Within HSE06+SOC, conduction electrons in CaGe4O9 (C2) is found to have a S (600 K, doping 1e+18 cm⁻³) of -454 μV K⁻¹, a S (600 K, doping 1e+19 cm⁻³) of -260 μV K⁻¹ and a S (600 K, doping 1e+20 cm⁻³) of -97 μV K⁻¹.

Within HSE06, hole-type charge carriers in Ho2O2(CN2) (P-3m1) is found to have a S (600 K, doping 1e+18 cm⁻³) of 783 μV K⁻¹, a S (600 K, doping 1e+19 cm⁻³) of 585 μV K⁻¹, a S (600 K, doping 1e+20 cm⁻³) of 386 μV K⁻¹ and a S (600 K, doping 1e+21 cm⁻³) of 190 μV K⁻¹.

Holes in BaCu2GeS4 (P3121) was studied in r2SCAN+SOC, where its S (600 K, doping 1e+18 cm⁻³) equals 637 μV K⁻¹, its S (600 K, doping 1e+19 cm⁻³) equals 439 μV K⁻¹, its S (600 K, doping 1e+20 cm⁻³) equals 249 μV K⁻¹ and its S (600 K, doping 1e+21 cm⁻³) equals 104 μV K⁻¹.

Electrons in K2NaYF6 (Fm-3m) was studied in HSE06+SOC, where its S (600 K, doping 1e+18 cm⁻³) equals -508 μV K⁻¹, its S (600 K, doping 1e+19 cm⁻³) equals -312 μV K⁻¹ and its S (600 K, doping 1e+20 cm⁻³) equals -135 μV K⁻¹.